DFT results

r²SCAN run on Mo7V (space group No. 123) finished: V 3d contribution to N(EF) in states per eV per V atom = 0.59, Mo 4d contribution to N(EF) in states per eV per Mo atom = 0.38
r²SCAN run on Ge4Mn6ScSn2 (space group No. 191) finished: Sc 3d contribution to N(EF) in states per eV per Sc atom = 0.42, Mn 3d contribution to N(EF) in states per eV per Mn atom = 0.46, Sn 5s contribution to N(EF) in states per eV per Sn atom = 0.012, Sn 5p contribution to N(EF) in states per eV per Sn atom = 0.094, Ge 4s contribution to N(EF) in states per eV per Ge atom = 0.010, Ge 4p contribution to N(EF) in states per eV per Ge atom = 0.15
r²SCAN run on Al2Hf6Ru (space group No. 189) finished: Hf 5d contribution to N(EF) in states per eV per Hf atom = 1.01, Ru 4d contribution to N(EF) in states per eV per Ru atom = 0.43, Al 3p contribution to N(EF) in states per eV per Al atom = 0.30
r²SCAN run on HfN6Sc2Ti3 (space group No. 12) finished: Sc 3d contribution to N(EF) in states per eV per Sc atom = 0.23, Hf 5d contribution to N(EF) in states per eV per Hf atom = 0.29, Ti 3d contribution to N(EF) in states per eV per Ti atom = 0.92, N 2p contribution to N(EF) in states per eV per N atom = 0.089
r²SCAN run on CuGa2Rh4V (space group No. 123) finished: V 3d contribution to N(EF) in states per eV per V atom = 0.84, Rh 4d contribution to N(EF) in states per eV per Rh atom = 0.41, Cu 3d contribution to N(EF) in states per eV per Cu atom = 0.13, Ga 4s contribution to N(EF) in states per eV per Ga atom = 0.012, Ga 4p contribution to N(EF) in states per eV per Ga atom = 0.086
r²SCAN run on In8Sn (space group No. 139) finished: In 5s contribution to N(EF) in states per eV per In atom = 0.10, In 5p contribution to N(EF) in states per eV per In atom = 0.26, Sn 5s contribution to N(EF) in states per eV per Sn atom = 0.074, Sn 5p contribution to N(EF) in states per eV per Sn atom = 0.34
r²SCAN run on Al4Ca2InZn3 (space group No. 115) finished: Ca 3d contribution to N(EF) in states per eV per Ca atom = 0.30, Zn 3d contribution to N(EF) in states per eV per Zn atom = 0.011, In 5s contribution to N(EF) in states per eV per In atom = 0.025, In 5p contribution to N(EF) in states per eV per In atom = 0.20, Al 3p contribution to N(EF) in states per eV per Al atom = 0.36
r²SCAN run on MnNbP2 (space group No. 62) finished: Nb 4d contribution to N(EF) in states per eV per Nb atom = 0.46, Mn 3d contribution to N(EF) in states per eV per Mn atom = 0.49, P 3p contribution to N(EF) in states per eV per P atom = 0.059
r²SCAN run on N4Sc5 (space group No. 166) finished: Sc 3d contribution to N(EF) in states per eV per Sc atom = 0.45, N 2p contribution to N(EF) in states per eV per N atom = 0.037
r²SCAN run on Cu4MgZn2 (space group No. 139) finished: Cu 3d contribution to N(EF) in states per eV per Cu atom = 0.079, Zn 3d contribution to N(EF) in states per eV per Zn atom = 0.008
r²SCAN run on Cr2Rh8Zn (space group C2/m) finished: Cr 3d contribution to N(EF) in states per eV per Cr atom = 0.87, Rh 4d contribution to N(EF) in states per eV per Rh atom = 0.96, Zn 3d contribution to N(EF) in states per eV per Zn atom = 0.026
r²SCAN run on Mg8Ga2Al (space group Immm) finished: Ga 4s contribution to N(EF) in states per eV per Ga atom = 0.062, Ga 4p contribution to N(EF) in states per eV per Ga atom = 0.49, Al 3p contribution to N(EF) in states per eV per Al atom = 0.51